{"formula": "Sn3S2Se2Te2", "sg": "P3m1", "xc": "LDA", "cell volume [Å³]": 226.8, "number of atoms in the cell": 9}
{"formula": "MgLaPd2", "sg": "R-3m", "xc": "r2SCAN", "unit cell volume (hexagonal axes, Z = 3) [Å³]": 261.3}
{"formula": "FeCo4Al", "sg": "P3m1", "xc": "r2SCAN", "unit cell volume (6 atoms) [Å³]": 68.22}
{"formula": "CoNi3Pt8", "sg": "Pm-3m", "xc": "PBE", "unit-cell volume [Å³]": 191.9, "number of formula units Z": 1}
{"formula": "Ba4Tl3InBi4", "sg": "Cm", "xc": "PET-OMat-S (machine-learned potential)", "unit cell volume (24 atoms) [Å³]": 1001}
{"formula": "SrLa6ThZr6N14", "sg": "R-3", "xc": "r2SCAN", "volume of the unit cell (hexagonal axes) [Å³]": 1264, "number of formula units Z": 3}
{"formula": "CuAl3", "sg": "Pm-3n", "xc": "SCAN", "volume of the unit cell [Å³]": 118.3, "number of atoms in the cell": 8}
{"formula": "KIn(TeO3)2", "sg": "Pnma", "xc": "PBEsol", "volume of the conventional unit cell (Z = 4) [Å³]": 637.2, "volume per atom [Å³]": 15.93}
{"formula": "Sr4GaSn", "sg": "C2/c", "xc": "r2SCAN", "unit cell volume [Å³]": 972.0, "number of atoms in the cell": 24, "volume per atom [Å³]": 40.50}
{"formula": "MgO", "sg": "F-43m", "xc": "r2SCAN", "unit cell volume (Z = 4) [Å³]": 95.08}
{"formula": "calcium hexafluorosilicate", "sg": "R-3", "xc": "r²SCAN+rVV10", "conventional cell volume (hexagonal axes, 24 atoms) [Å³]": 299.5}
{"formula": "MgCd2Se3", "sg": "Imm2", "xc": "PBEsol", "volume of the conventional unit cell [Å³]": 330.0, "number of atoms in the cell": 12}
{"formula": "ZnSc2In", "sg": "Pmmm", "xc": "MS2", "cell volume V (4 atoms) [Å³]": 80.40, "volume per atom [Å³]": 20.10}
{"formula": "TiNi2Si", "sg": "P63/mmc", "xc": "PET-OMat-S (machine-learned potential)", "cell volume V (Z = 2) [Å³]": 100.5}
{"formula": "Mg6HfO8", "sg": "Fm-3m", "xc": "LDA+U", "cell volume [Å³]": 605.4, "number of formula units Z": 4}
{"formula": "MgZnO2", "sg": "P3m1", "xc": "LDA", "unit-cell volume [Å³]": 46.52, "number of atoms in the cell": 4, "volume per atom [Å³]": 11.63}
{"formula": "MnGa3O6", "sg": "P1", "xc": "r²SCAN+U", "cell volume [Å³]": 107.3, "number of formula units Z": 1, "volume per atom [Å³]": 10.73}
{"formula": "antimony trifluoride", "sg": "Fm-3m", "xc": "PBEsol", "volume of the conventional unit cell (16 atoms) [Å³]": 175.7}
{"formula": "YGa3InN5", "sg": "Imm2", "xc": "MACE-MPA-0 (machine-learned potential)", "unit cell volume [Å³]": 229.0, "number of atoms in the cell": 20}
{"formula": "CsAgPo", "sg": "P4/nmm", "xc": "r2SCAN", "unit cell volume [Å³]": 231.6, "number of formula units Z": 2}
{"formula": "Sc3HfN4", "sg": "Cmmm", "xc": "r2SCAN", "unit cell volume [Å³]": 182.4, "number of formula units Z": 2}
{"formula": "strontium carbonate", "sg": "R32", "xc": "PBEsol", "unit-cell volume (hexagonal axes) [Å³]": 214.9, "number of formula units Z": 3}
{"formula": "zirconium silicate", "sg": "I41/amd", "xc": "MACE-MPA-0+D3(BJ) (machine-learned potential)", "unit-cell volume [Å³]": 268.4, "number of formula units Z": 4}
{"formula": "Ta2Co3Ni", "sg": "R-3m", "xc": "r2SCAN", "cell volume (hexagonal axes, 18 atoms) [Å³]": 230.9}